Sn4GeSe6 in Cc by r2SCAN+rVV10 -> n(Se 4p) per atom summed over filled states 4.5, occupied Se 4p band center relative to the valence band maximum -2.98 eV
K4IrO5 in I4 by r2SCAN -> n(K 3p) per atom summed over filled states 5.9, occupied K 3p band center relative to the valence band maximum -13.08 eV, n(Ir 5d) per atom summed over filled states 6.1, occupied Ir 5d band center relative to the valence band maximum -4.95 eV, n(O 2p) per atom summed over filled states 5.0, occupied O 2p band center relative to the valence band maximum -2.64 eV
Sr2Cu in Pnma by r2SCAN+rVV10 -> n(Cu 3d) per atom summed over filled states 9.9
RuCuAl2 in P4/mmm by r2SCAN -> n(Ru 4d) per atom summed over filled states 7.7, normalized first moment of the occupied Ru 4d projected density of states about E_F -2.82 eV, n(Cu 3d) per atom summed over filled states 9.7, normalized first moment of the occupied Cu 3d projected density of states about E_F -4.12 eV, n(Al 3p) per atom summed over filled states 2.2, normalized first moment of the occupied Al 3p projected density of states about E_F -4.52 eV
YNiCu2 in R3m by r2SCAN -> n(Y 4d) per atom summed over filled states 2.2, normalized first moment of the occupied Y 4d projected density of states about E_F -2.43 eV, n(Ni 3d) per atom summed over filled states 9.0, normalized first moment of the occupied Ni 3d projected density of states about E_F -1.67 eV, n(Cu 3d) per atom summed over filled states 9.7, normalized first moment of the occupied Cu 3d projected density of states about E_F -3.24 eV
GeNb2O6 in R3m by r2SCAN -> n(Ge 4s) per atom summed over filled states 1.7, occupied Ge 4s band center relative to the valence band maximum -4.56 eV, n(Ge 4p) per atom summed over filled states 1.1, occupied Ge 4p band center relative to the valence band maximum -2.89 eV, n(Nb 4d) per atom summed over filled states 2.5, occupied Nb 4d band center relative to the valence band maximum -4.30 eV
ZnTiMo(PO4)3 in R3c by r2SCAN+U -> n(P 3p) per atom summed over filled states 1.0, occupied P 3p band center relative to the valence band maximum -6.97 eV, n(O 2p) per atom summed over filled states 5.0, occupied O 2p band center relative to the valence band maximum -4.76 eV
PdCu2Ga2 in C2/m by r2SCAN -> n(Pd 4d) per atom summed over filled states 9.3, normalized first moment of the occupied Pd 4d projected density of states about E_F -3.75 eV, n(Cu 3d) per atom summed over filled states 9.7, normalized first moment of the occupied Cu 3d projected density of states about E_F -3.41 eV, n(Ga 4s) per atom summed over filled states 1.2, normalized first moment of the occupied Ga 4s projected density of states about E_F -7.11 eV